Ca4ZrN4 in P-1; r2SCAN+rVV10; shear modulus 43 GPa; Young's modulus 113 GPa
WCo7 in P-6m2; r2SCAN + spin-orbit coupling; spin magnetisation 1.15 T
ZnNiAlO4 in C2/c; r2SCAN+U; rms displacement at 298 K (Al, a) 0.060 Å; rms displacement at 298 K (Al, b) 0.060 Å; rms displacement at 298 K (Al, c) 0.058 Å; rms displacement at 298 K (O, a) 0.065 Å; rms displacement at 298 K (O, b) 0.065 Å; rms displacement at 298 K (O, c) 0.065 Å
InGaAs2(110)/YPt3 interface; r2SCAN with HSE06 band edges (remark: this method failed its lab check); electron barrier 0.06 eV; hole barrier 0.46 eV
Mg3Ga2P4 in I-42m; r2SCAN meta-GGA; volume 21.2 Å³ per atom
MgCu4Sn in F-43m; r2SCAN meta-GGA; plasma energy 4.3 eV; root mean square Fermi speed 0.83 ×10⁶ m/s; states of both spins at Fermi level 0.14 per eV per atom; electron phonon coupling lambda 0.15; transport electron phonon coupling 0.15; phonon energy below which half of the transport coupling lies 12 meV
WMo3N4 in P-3m1; MACE-MPA-0 (machine-learned potential); bulk modulus 439 GPa
Ti4NiN2 in Cmcm; r2SCAN meta-GGA; quadrupole coupling size (N) 0.059 MHz; highest NQR line (N) 0.052 MHz
SrAg6Sb2 in P4/mmm; r2SCAN meta-GGA; mean Bader charge (Sr) 1.46 e; mean Bader charge (Ag) -0.05 e; mean Bader charge (Sb) -0.59 e
AlSbO4 in Cmmm, temperature: 300; r2SCAN meta-GGA; lattice thermal conductivity in its best direction at 300 K by the Boltzmann equation in r2SCAN 58.37 W/(m K); mean lattice thermal conductivity with one isotope of each element at 300 K by the Boltzmann equation in r2SCAN 44.37 W/(m K); share of the heat-carrying phonons' scattering that is by four-phonon collisions at 300 K by the Boltzmann equation in r2SCAN 2.5 %; free path beyond which half of the heat is carried at 300 K by the Boltzmann equation in r2SCAN 72.6 nm; lattice thermal conductivity along a at 300 K by the Boltzmann equation in r2SCAN 27.66 W/(m K); lattice thermal conductivity along b at 300 K by the Boltzmann equation in r2SCAN 45.65 W/(m K)
Cs2SnS14 in P21/c; r2SCAN+rVV10; energy above hull 0.0 meV/atom; cohesive energy 3.25 eV/atom; density 2.95 g/cm³; formation energy with spin-orbit coupling -0.424 eV/atom [experiment: density = 2.92 g/cm³ (monoclinic, single crystal, X-ray density)]
AgPd(SO4)2 in P-1; r2SCAN meta-GGA; mean Bader charge (Ag) 0.82 e; mean Bader charge (Pd) 1.47 e; mean Bader charge (S) 4.04 e; mean Bader charge (O) -1.30 e
VMnGa2 in F-43m, on the lattice of VMnAl2; r2SCAN meta-GGA (remark: doubtful: a control may not isolate what it is meant to, or may not be quite as described); lowest optical phonon at the zone centre (negative if imaginary) 193.3 cm⁻¹
FeCu7 in I4/mmm; PET-OMat-S (machine-learned potential); elastic constant C44 79.52 GPa; Poisson's ratio (Hill average) 0.349; longitudinal speed of sound in a polycrystal 4.832 km/s; transverse speed of sound in a polycrystal 2.329 km/s; elastic Debye temperature 341.9 K
C6H10O3 in P32; r2SCAN+rVV10 shifted to the HSE06 gap; refractive index at 589 nm (across c) 1.56; refractive index at 589 nm (along c) 1.61
TaMo7 in P4/mmm; HSE06 hybrid DFT; volume 15.7 Å³ per atom